DFT results

r2SCAN+rVV10 predicts that C12H12ClNO2S3 (space group P-1) has a mean net atomic charge of C from Bader analysis of 0.08 e, a mean net atomic charge of H from Bader analysis of 0.12 e, a mean net atomic charge of O from Bader analysis of -1.28 e, a mean net atomic charge of N from Bader analysis of -1.33 e, a mean net atomic charge of S from Bader analysis of 0.59 e and a mean net atomic charge of Cl from Bader analysis of -0.25 e.
r2SCAN+rVV10 predicts that Pd4Te3Br4 (space group P-1) has a mean net atomic charge of Pd from Bader analysis of 0.09 e, a mean net atomic charge of Te from Bader analysis of 0.43 e and a mean net atomic charge of Br from Bader analysis of -0.41 e.
r²SCAN gives BaAsF5 (space group P-1) a mean net atomic charge of Ba from Bader analysis of 1.75 e, a mean net atomic charge of As from Bader analysis of 2.07 e and a mean net atomic charge of F from Bader analysis of -0.77 e.
r2SCAN+rVV10 gives C18H12N2O2 (space group P-1) a mean net atomic charge of C from Bader analysis of 0.19 e, a mean net atomic charge of H from Bader analysis of 0.14 e, a mean net atomic charge of O from Bader analysis of -1.25 e and a mean net atomic charge of N from Bader analysis of -1.31 e.
r2SCAN+rVV10 gives Cs12O3Cl5 (space group P-62m) a mean net atomic charge of Cs from Bader analysis of 0.75 e, a mean net atomic charge of O from Bader analysis of -1.46 e and a mean net atomic charge of Cl from Bader analysis of -0.87 e.
r2SCAN+rVV10 gives KAg2SbS4 (space group I-42m) a mean net atomic charge of K from Bader analysis of 0.83 e, a mean net atomic charge of Ag from Bader analysis of 0.44 e, a mean net atomic charge of Sb from Bader analysis of 1.64 e and a mean net atomic charge of S from Bader analysis of -0.84 e.
r²SCAN gives Hf3SiO8 (space group I-42m) a mean net atomic charge of Hf from Bader analysis of 2.75 e, a mean net atomic charge of Si from Bader analysis of 3.31 e and a mean net atomic charge of O from Bader analysis of -1.45 e.
r²SCAN predicts that KCr3Te3 (space group P6_3/m) has a mean net atomic charge of K from Bader analysis of 0.82 e, a mean net atomic charge of Cr from Bader analysis of 0.68 e and a mean net atomic charge of Te from Bader analysis of -0.95 e.
r²SCAN gives A15 Ta3Sn a mean net atomic charge of Ta from Bader analysis of 0.30 e and a mean net atomic charge of Sn from Bader analysis of -0.89 e.
r²SCAN gives YPdIn (space group Pnma) a mean net atomic charge of Y from Bader analysis of 1.67 e, a mean net atomic charge of Pd from Bader analysis of -1.46 e and a mean net atomic charge of In from Bader analysis of -0.21 e.
r2SCAN+rVV10 predicts that C8H12Cl2N6O4 (space group C2/c) has a mean net atomic charge of C from Bader analysis of 0.94 e, a mean net atomic charge of H from Bader analysis of 0.49 e, a mean net atomic charge of O from Bader analysis of -1.22 e, a mean net atomic charge of N from Bader analysis of -1.32 e and a mean net atomic charge of Cl from Bader analysis of -0.29 e.
r²SCAN predicts that MnFe2Ru (space group F-43m) has a mean net atomic charge of Mn from Bader analysis of 0.52 e, a mean net atomic charge of Fe from Bader analysis of 0.19 e and a mean net atomic charge of Ru from Bader analysis of -0.90 e.
r²SCAN predicts that GdYO2S (space group P3m1) has a mean net atomic charge of Gd from Bader analysis of 2.07 e, a mean net atomic charge of Y from Bader analysis of 2.17 e, a mean net atomic charge of O from Bader analysis of -1.41 e and a mean net atomic charge of S from Bader analysis of -1.41 e.
r²SCAN predicts that MnPt2O6 (space group P-31m) has a mean net atomic charge of Mn from Bader analysis of 1.97 e, a mean net atomic charge of Pt from Bader analysis of 1.70 e and a mean net atomic charge of O from Bader analysis of -0.90 e.
r²SCAN predicts that Pd4BBi (space group C2/c) has a mean net atomic charge of Pd from Bader analysis of -0.19 e, a mean net atomic charge of B from Bader analysis of 0.26 e and a mean net atomic charge of Bi from Bader analysis of 0.49 e.
r²SCAN gives Rh5GaAl2 (space group Pbam) a mean net atomic charge of Rh from Bader analysis of -0.94 e, a mean net atomic charge of Ga from Bader analysis of 0.63 e and a mean net atomic charge of Al from Bader analysis of 2.04 e.